Simulation summary

With r2SCAN, we obtain for Al3Y2Si2 [C2/m] a thermal expansion coefficient along the a axis at 300 K of 13.9 ×10⁻⁶ K⁻¹, a coefficient of linear thermal expansion (CLTE) parallel to b at 300 K of 10.3 ×10⁻⁶ K⁻¹ and a lattice thermal expansion coefficient (1/c)(dc/dT) at 300 K of 12.9 ×10⁻⁶ K⁻¹. With PET-OMat-S (machine-learned potential), we obtain for Mn4TiSc [F-43m] a V/N of 13.2 Å3/atom. Calculations on MoMnSr2O6 [I4/m] with r2SCAN+U yield a Sr-projected mean phonon frequency of 128 cm⁻¹, a Mn-projected mean phonon frequency of 276 cm⁻¹, a Mo-projected mean phonon frequency of 252 cm⁻¹ and an O-projected mean phonon frequency of 386 cm⁻¹. Calculations on holes in Al2Ca3Si2 [Immm] with HSE06+SOC yield a S (900 K, doping 1e+18 cm⁻³) of -2 uV/K, a S (900 K, doping 1e+19 cm⁻³) of -2 uV/K and a S (900 K, doping 1e+21 cm⁻³) of -6 uV/K. With HISS+SOC, we obtain for ordered CdHf0.5Zr0.5N2 [P2/m] (remark: doubtful) an electron effective mass m* of 0.76 m_e. Calculations on ordered CuNbSe1.5S0.5 [P2_1/m] with r2SCAN+rVV10 yield a ρ_calc of 6.17 g cm⁻³, an energy above the lowest-energy combination of other phases of 127 meV/atom and a cohesive energy of 4.81 eV per atom. With r2SCAN, we obtain for InZnZr2 [P4/mmm] a shortest Zr–Zn bond length of 2.90 angstrom and a minimum In–In interatomic distance of 3.10 angstrom. Calculations on the Pm-3m KTaO3(110)/Fddd BaAu2P4(001) interface with r2SCAN+rVV10 yield a shortest interfacial contact distance of 1.62 angstrom. Calculations on the (11-2) surface plane of CdCu2GeSeS3 [Cm] (outermost layer Cu, subsurface S, from the bulk band edges) with r2SCAN yield an E_vac − E_CBM of 4.57 eV. With r2SCAN+rVV10, we obtain for the (110) surface of PbTe3 [P4/nmm] (ending in PbTe3 over PbTe3) a surface energy of 0.25 J m-2. With HSE06, we obtain for PtV3Hf2 [R-3m] (uniaxial [0001] strain of +1.5%) a computed VBM–CBM gap of 0.00 eV. Calculations on the Fm-3m LaS(100)/I4_1/amd Mo2N(001) interface with r2SCAN+rVV10 yield a W_sep of 1.85 J m-2, a shortest interfacial contact distance of 2.60 angstrom and a work function difference (LaS minus Mo2N) of -1.74 eV.